Calculated properties

* SrRh2Si2 (Fddd, #70): DFT-r2SCAN permittivity at 633 nm (ε1) -0.54, permittivity at 633 nm (ε2) 8.6